Task: estimate the MACE-MPA-0 (machine-learned potential) result for Al1 Ir1 Mn1 Ta1 (F4̄3m) (+0.75% uniaxial strain along [111]).
Answer: wavenumber of the lowest-lying optical phonon at the Brillouin zone centre (negative if imaginary) 148.1 1/cm

Task: estimate the PET-OMAD-S (machine-learned potential) result for As1 B5 N3 P1 (Imm2) (+0.75% shear strain between [001] and [100]).
Answer: wavenumber of the lowest-lying optical phonon at the Brillouin zone centre (negative if imaginary) 149.2 1/cm

Task: estimate the r2SCAN result for Al3 Ni2 (Immm).
Answer: wavenumber of the lowest-lying optical phonon at the Brillouin zone centre (negative if imaginary) 94.07 1/cm

Q: What does PBEsol give for Au4 Mg2 Ni1 (I4/mmm)?
A: The wavenumber of the lowest-lying optical phonon at the Brillouin zone centre (negative if imaginary) is 23.54 1/cm, the ab-plane electron-phonon resistivity at 300 K is 12.44 μΩ cm, the phonon-limited electrical resistivity ρ_c at 300 K is 16.45 μΩ cm, the electron-phonon coupling parameter is 0.159 and the electron mean free path λ (300 K) is 19.89 nm.

Task: estimate the PBEsol result for TaNb6Ag (Pm-3).
Answer: wavenumber of the lowest-lying optical phonon at the Brillouin zone centre (negative if imaginary) 93.97 1/cm

Task: estimate the PBEsol result for Al6GaP3As4 (R3m).
Answer: wavenumber of the lowest-lying optical phonon at the Brillouin zone centre (negative if imaginary) 42.09 1/cm

Task: estimate the r2SCAN result for Al1 Ga1 In3 Sb5 (R3m) (+3% shear strain between [0001] and [1-100]).
Answer: wavenumber of the lowest-lying optical phonon at the Brillouin zone centre (negative if imaginary) 27.79 1/cm

Q: What does PET-OMat-S (machine-learned potential) give for Sc3GaO (Pm-3m)?
A: The wavenumber of the lowest-lying optical phonon at the Brillouin zone centre (negative if imaginary) is 134.1 1/cm.

Task: estimate the MACE-MPA-0 (machine-learned potential) result for L10 NiFe (P4/mmm) (+1.2% shear strain between [001] and [100]).
Answer: wavenumber of the lowest-lying optical phonon at the Brillouin zone centre (negative if imaginary) 167.1 1/cm

Q: What does PBEsol give for As1 Pd1 Sb1 (Pmn2₁) (+0.8% biaxial strain in the (001) plane)?
A: The wavenumber of the lowest-lying optical phonon at the Brillouin zone centre (negative if imaginary) is 78.56 1/cm.

Q: What does r2SCAN give for hexagonal diamond elemental silicon (+1% uniaxial strain along [0001])?
A: The wavenumber of the lowest-lying optical phonon at the Brillouin zone centre (negative if imaginary) is 113.6 1/cm, the directionally averaged lattice thermal conductivity κ_L at 300 K is 126.0 W/m-K, the κ_lat ⊥ c at 300 K is 131.0 W/m-K, the κ_L along the c axis at 300 K is 115.9 W/m-K and the mean phonon thermal conductivity κ_ph at 300 K, excluding phonon-isotope scattering is 134.3 W/m-K.
In experiments on unstrained Si (diamond cubic, Fd-3m), the thermal conductivity is 150 W/(m K) (300 K). In experiments on unstrained Si (fcc, Fd-3m), the thermal conductivity is 148 W/(m K) (298 K).

Task: estimate the HSE06 result for ScNi4Au (F-43m) (+3.6% uniaxial strain along [111]).
Answer: wavenumber of the lowest-lying optical phonon at the Brillouin zone centre (negative if imaginary) 105.3 1/cm

Q: What does r²SCAN+D3(BJ) give for Al1 Ga1 O6 W1 (P3̄1c)?
A: The wavenumber of the lowest-lying optical phonon at the Brillouin zone centre (negative if imaginary) is 116.8 1/cm, the mean electronic dielectric constant ε_∞ is 4.809, the direction-averaged n(0) is 2.193 and the birefringence (n_e − n_o) is -0.137.

Task: estimate the BEEF-vdW result for Al1 As2 In3 Sb2 (Cmm2) (-1% uniaxial strain along [010]).
Answer: wavenumber of the lowest-lying optical phonon at the Brillouin zone centre (negative if imaginary) 41.78 1/cm

Task: estimate the r2SCAN result for K2 Ni1 O2 Sr2 Te2 (I4/mmm) (remark: not the ground state).
Answer: wavenumber of the lowest-lying optical phonon at the Brillouin zone centre (negative if imaginary) 12.61 1/cm

Q: What does PBEsol give for Al2 Hf1 Mn3 (P4/mmm) (remark: doubtful: it relaxed to a cell whose proportions differ from the given one's by over 8%)?
A: The wavenumber of the lowest-lying optical phonon at the Brillouin zone centre (negative if imaginary) is 119.7 1/cm.

Q: What does MACE-MPA-0 (machine-learned potential) give for PdIn (Pm-3m) (+2.25% uniaxial strain along [111], other dimensions held)?
A: The wavenumber of the lowest-lying optical phonon at the Brillouin zone centre (negative if imaginary) is 112.7 1/cm.

Task: estimate the PBEsol result for HfGeO₄ (hafnium germanate) (Cmmm) (+3% biaxial strain in the (001) plane, other dimensions held).
Answer: wavenumber of the lowest-lying optical phonon at the Brillouin zone centre (negative if imaginary) 137.9 1/cm

Task: estimate the HSE06 result for Fe1 Ta3 (P4/mmm).
Answer: wavenumber of the lowest-lying optical phonon at the Brillouin zone centre (negative if imaginary) 105.3 1/cm

Q: What does HSE06 give for Ag2 Cu2 In1 Sn1 (I4mm)?
A: The wavenumber of the lowest-lying optical phonon at the Brillouin zone centre (negative if imaginary) is 56.36 1/cm.

Task: estimate the HSE06 result for La2Pt2Al (Immm) (on the lattice of La2Ni2Al).
Answer: wavenumber of the lowest-lying optical phonon at the Brillouin zone centre (negative if imaginary) 90.30 1/cm

Task: estimate the PBEsol result for Al2ZnGeN4 (I-4).
Answer: wavenumber of the lowest-lying optical phonon at the Brillouin zone centre (negative if imaginary) 194.9 1/cm

Q: What does PBEsol give for Be3 Cd1 S7 Zn3 (R3m)?
A: The wavenumber of the lowest-lying optical phonon at the Brillouin zone centre (negative if imaginary) is 35.48 1/cm, the mean electronic dielectric constant ε_∞ is 5.859, the directionally averaged lattice thermal conductivity κ_L at 300 K is 11.98 W/m-K, the κ_lat ⊥ c at 300 K is 14.54 W/m-K, the κ_L along the c axis at 300 K is 6.866 W/m-K and the mean phonon thermal conductivity κ_ph at 300 K, excluding phonon-isotope scattering is 12.61 W/m-K.

Task: estimate the PET-OMat-S (machine-learned potential) result for Ga2 In1 P3 (I4̄m2) (+2.4% biaxial strain in the (001) plane, other dimensions held).
Answer: wavenumber of the lowest-lying optical phonon at the Brillouin zone centre (negative if imaginary) 75.72 1/cm